{"formula": "orthorhombic Ag₂SiSe₃", "sg": "Cmc2₁", "case": "manganese substituting for silicon (MnSi)", "xc": "the study of a defect (r²SCAN+rVV10, along one configuration coordinate)", "FWHM of the defect emission band at 300 K [eV]": 0.21, "total Huang-Rhys (HR) factor of the defect centre": 6.5}
{"formula": "monoclinic AlNaS₂", "sg": "C2/c", "xc": "MVS", "effective mass of electrons [mₑ]": 0.34}
{"formula": "monoclinic Nb₂TiO₇", "sg": "Cm", "case": "oxygen monovacancy (VO), Wyckoff 2a (0.54, 0, 0.55), at the chemical potential limit that most favors the defect", "xc": "r²SCAN with HSE06 band edges", "remark": "further charges may be stable; By its imaginary polar vibration the perfect crystal would distort at 0 K, and these numbers are for the undistorted form", "formation energy at the VBM for charge state +2 [eV]": -5.49, "formation energy at the VBM for charge state +1 [eV]": -1.99}
{"formula": "rhombohedral ReCuAgCl₆", "sg": "R3", "xc": "r²SCAN+rVV10", "E_f [eV/atom]": -0.8}
{"formula": "trigonal Zn₂La₃Ge", "sg": "P3̄m1", "xc": "r2SCAN", "D(EF) [per eV per atom]": 0.96}
{"formula": "Sc4C3", "sg": "I-43d", "xc": "r2SCAN", "dE_g/dT due to thermal expansion at 300 K [meV/K]": 0.07, "lattice expansion contribution to the zero-point renormalization of the band gap [meV]": 18, "ΔEg(300 K) from thermal expansion (incl. zero-point) [meV]": 29}
{"formula": "Ni2GaGe3", "sg": "C2221", "xc": "r2SCAN", "maximum ρλ over the transport axes [×10⁻¹⁶ Ω m²]": 30.7}
{"formula": "MnAu3Te4", "sg": "P-43m", "xc": "r²SCAN+rVV10", "remark": "metallic, and in good metals electrons carry most of the heat", "B/G": 2.64, "longitudinal wave velocity [km s⁻¹]": 2.50, "shear wave velocity [km s⁻¹]": 1.25, "average sound velocity [km s⁻¹]": 1.41, "ΘD [K]": 140, "lower limit of lattice thermal conductivity [W/m-K]": 0.31}
{"formula": "orthorhombic MgCaSrPAs", "sg": "Cmc2₁", "case": "biaxial ε∥ = +1.2%, (100) plane", "xc": "GLLB-SC", "hole effective mass (harmonic mean over directions) [mₑ]": 0.707}
{"formula": "tetragonal Ir₂RhScB", "sg": "P4/mmm", "xc": "r2SCAN", "mean atomic volume [Å³ per atom]": 14}
{"formula": "monoclinic GaLiNaBr₃", "sg": "P2₁/m", "xc": "r²SCAN+rVV10 shifted to the HSE06 gap", "long-wavelength index of refraction": 1.90, "high-frequency dielectric constant ε∞": 3.63, "index of refraction at 589 nm": 1.97, "optical birefringence (λ → ∞)": 0.034, "Δn at 589 nm": 0.040, "νd": 19}
{"formula": "MgNi6Ga6", "sg": "Immm", "xc": "r2SCAN", "magnetic moment [μ_B/atom]": 0.0}
{"formula": "orthorhombic Ag₂GeSiTe₄", "sg": "Fmm2", "case": "hole carriers", "xc": "HSE06 + SOC", "maximum PF/τ at 300 K with a Seebeck coefficient of at least 100 μV/K in magnitude [×10¹⁰ W/(m K² s)]": 4.4, "maximum PF/τ at 600 K with a Seebeck coefficient of at least 100 μV/K in magnitude [×10¹⁰ W/(m K² s)]": 32}
{"formula": "tetragonal Ni₄Re", "sg": "I4/m", "xc": "optB86b-vdW", "density of states N(E) averaged over approximately EF ± 0.2 eV [states/eV per atom]": 0.709}
{"formula": "trigonal HgNbZrC", "sg": "P3̄m1", "xc": "r2SCAN", "average Bader volume of Zr [Å^3]": 13.9, "average Bader volume of Nb [Å^3]": 14.0, "average Bader volume of Hg [Å^3]": 26.7, "average Bader volume of C [Å^3]": 13.1}
{"formula": "monoclinic C₄H₁₂Cl₂FeO₄", "sg": "P2₁/c", "xc": "r²SCAN+rVV10", "elastic constant C44 [GPa]": 12.4, "elastic constant C55 [GPa]": 7.2, "elastic constant C66 [GPa]": 12.2, "elastic constant C15 [GPa]": -3.2, "elastic constant C25 [GPa]": -5.5, "elastic constant C35 [GPa]": -5.1}
{"formula": "tetragonal Sc₂Sr₃O₆", "sg": "I4/mmm", "case": "biaxial ε∥ = +1.2%, (001) plane", "xc": "PBEsol", "remark": "without LO-TO splitting", "ω_max(Γ) [cm^-1]": 682}
{"formula": "MnNi", "sg": "P4/mmm", "xc": "MS2", "remark": "in its own antiferromagnetic order", "magnetic moment [μ_B/atom]": 0.0}
{"formula": "tetragonal Zn₂PtMn", "sg": "I4/mmm", "xc": "r2SCAN", "density of states at the Fermi level with spin-orbit coupling [per eV per atom]": 0.25, "E_coh with spin-orbit coupling [eV/atom]": 3.32}
{"formula": "orthorhombic ZrIBr₂", "sg": "Ama2", "xc": "r²SCAN+rVV10", "magnetic moment [μ_B/atom]": 0.0}
{"formula": "orthorhombic CdMg₂CaO₄", "sg": "Cmmm", "case": "biaxial ε∥ = -1.5%, (001) plane", "xc": "r2SCAN", "minimum optical phonon frequency ω_min at the Γ point (imaginary modes negative) [cm^-1]": 126.8, "average high-frequency dielectric constant": 3.687, "directionally averaged long-wavelength refractive index": 1.920}
{"formula": "Ca3YAu4", "sg": "Im-3m", "xc": "r2SCAN", "shear modulus G [GPa]": 24.7, "Young's modulus [GPa]": 66.0, "Poisson's ratio (μ)": 0.34, "calculated density [g cm⁻³]": 8.93, "hydrostatic bulk modulus [GPa]": 66.7, "Ranganathan–Ostoja-Starzewski anisotropy index": 0.06}
{"formula": "orthorhombic Rh₆Mg₅La", "sg": "Cmmm", "xc": "r2SCAN", "CIE 1976 lightness": 80, "CIE a*": 0.00, "b*": 4, "chroma C*": 4}
{"formula": "orthorhombic Al₃TbSrO₇", "sg": "Cmm2", "xc": "r2SCAN", "remark": "4f levels left out", "E_above_hull [meV per atom]": 19, "calculated density [g cm⁻³]": 4.70}